First-principles data

PBEsol+D3(BJ) gives simple cubic Sb a unit-cell volume (1 atom) of 27.29 Å³. AM05 predicts that CaLa2AlO (space group P4/mmm) has a unit-cell volume of 120.0 Å³ and a number of formula units Z of 1. WC gives Sn1 Te1 (space group R3m) a unit-cell volume (hexagonal axes) of 189.8 Å³, a number of atoms in the cell of 6 and a volume per atom of 31.64 Å³. DFT (r2SCAN) gives In2 Pt1 (space group Fm-3m) a unit-cell volume (12 atoms) of 262.7 Å³. MACE-MPA-0+D3(BJ) (machine-learned potential) gives O5 Ta2 (space group Cm) a unit-cell volume (Z = 6) of 545.4 Å³. DFT (PBEsol) predicts that Al1 In6 N7 (space group R3m) has a unit-cell volume (hexagonal axes) of 620.0 Å³ and a number of formula units Z of 3. DFT (r2SCAN) gives Cd1 Sn2 (space group P6/mmm) a unit-cell volume (Z = 1) of 79.95 Å³. GFN1-xTB (tight binding) predicts that C5 Pb1 Si4 (space group I-4m2) has a unit-cell volume of 245.4 Å³ and a number of atoms in the cell of 20. CAM-B3LYP predicts that CaSc2O4 (space group Fd-3m) has a unit-cell volume of 746.7 Å³ and a number of formula units Z of 8. r2SCAN+U predicts that Co1 F1 O1 (space group Pnma) has a unit-cell volume (Z = 4) of 136.2 Å³. r2SCAN+rVV10 gives Al1 Nb5 Sn2 (space group I4/mcm) a unit-cell volume (32 atoms) of 587.2 Å³. r2SCAN+U predicts that CoPtGa2O6 (space group Pbcn) has a unit-cell volume (Z = 4) of 424.4 Å³. hybrid DFT (HSE06) predicts that Br6 K2 Pb1 (space group I4/m) has a unit-cell volume of 641.4 Å³ and a number of formula units Z of 2. PET-OMat-S (machine-learned potential) gives Co1 Ni6 Pt1 Si8 (space group Pm) a unit-cell volume (Z = 1) of 200.0 Å³ and a volume per atom of 12.50 Å³. PBE+U predicts that Cs2 F7 K1 Ni2 (space group I4/mmm) has a unit-cell volume of 401.5 Å³ and a number of formula units Z of 2. DFT (r2SCAN) predicts that Co1 Ga1 Ge2 (space group P3m1) has a unit-cell volume (Z = 2) of 126.8 Å³. r2SCAN+rVV10 predicts that Cl1 La2 P1 (space group R-3m) has a unit-cell volume (hexagonal axes) of 319.8 Å³ and a number of atoms in the cell of 12. r2SCAN+D4 gives Er4 Sb3 Te1 (space group Pmmm) a unit-cell volume (8 atoms) of 227.4 Å³. DFT (r2SCAN) gives Ge6 Lu7 Pt4 (space group Fmmm) a unit-cell volume (68 atoms) of 1364 Å³ and a volume per atom of 20.06 Å³. DFT (r2SCAN) gives HfFeB3 (space group Cmcm) a unit-cell volume (Z = 4) of 186.8 Å³. DFT (r2SCAN) gives In3 Sr1 Y2 (space group P4/mmm) a unit-cell volume of 171.6 Å³, a number of atoms in the cell of 6 and a volume per atom of 28.60 Å³. DFT (r2SCAN) predicts that B1 CaS has a unit-cell volume of 184.8 Å³ and a number of formula units Z of 4. PET-OMat (a learned potential that was trained on PBE), at its own relaxed structure and not DFT's gives Mn5Si3-type Zr5Si3 (space group P63/mcm) a unit-cell volume (Z = 2) of 309.6 Å³. HSE06+D3 gives In1 S1 Se1 (space group C2/m) a unit-cell volume (12 atoms) of 278.3 Å³.